[r²SCAN] trigonal Mg2ZnO3 (P3m1), at 6 GPa: change in volume = -4.123 %